DFT results

According to r2SCAN+rVV10 with HSE06 band edges, a N_S center in CsKZrS3 (C2/c, No. 15) (site 8f at 0.22 0.04 0.5) has a zero-phonon line energy E_ZPL for capture of an electron by the defect with charge 0 of 2.01 eV, a reorganisation energy λ for electron capture by a centre of charge 0 of 0.83 eV, an average phonon energy ⟨ħω⟩ for electron trapping at a defect of charge 0 of 27 meV, a lower limit on the Huang–Rhys factor for electron capture by a center of charge 0 of 30.8, a classical barrier for nonradiative electron capture in the 0 charge state of 0.42 eV and a PL peak position for radiative electron capture by the 0 charge state of 1.18 eV. According to r²SCAN, MgHf3 (I4/mmm, No. 139) has a DOS(E_F) of 0.57 per eV per atom. At the r2SCAN+rVV10 level, C14H32Gd2O28 (P-1, No. 2) shows an average spin moment m_s per Gd site including the moments it induces of 7 Bohr magnetons. At the r²SCAN level, YMnSi (P4/nmm, No. 129) shows a Δa/a (%) per 1% ΔV/V of 0.34 and a percentage lattice strain Δc/c at 1% volume dilatation of 0.31. According to GGA-PBEsol, LaIn2 (Cmmm, No. 65) has a ρ of 7.531 g cm⁻³, an average nearest-neighbour interatomic distance of 3.051 Å, a lattice constant a of 4.951 Å, a unit-cell parameter b of 8.575 Å, a lattice constant c of 3.828 Å and an avg. NN distance at the La site (14 neighbors) of 3.496 Å. At the r²SCAN level, ordered NbHfGe0.5Si0.5 (P4mm, No. 99) shows a ρ of 9.983 g cm⁻³, an average nearest-neighbour interatomic distance of 2.657 Å, a lattice constant a of 3.790 Å, a lattice constant c of 7.451 Å and an avg. NN distance at the Hf site (8 neighbors) of 2.742 Å. At the r²SCAN level, the Si_C–Ga_Si center in 4H-SiC (remark: Ga_Si–Si_C(+5) can rearrange into a lower defect; Ga_Si–Si_C(+5) may not be converged; Ga_Si–Si_C can rearrange into a lower defect) shows a metastable trap level E_t − E_v (5+/4+) of 0.07 eV. According to r²SCAN, Sr2BN2F (Pnma) (at 300 K) has a wavenumber below which modes carry 50% of the heat in a polycrystal with 100 nm grains of 65 cm⁻¹ and a wavenumber below which modes carry 90% of the heat in a polycrystal with 100 nm grains of 148 cm⁻¹.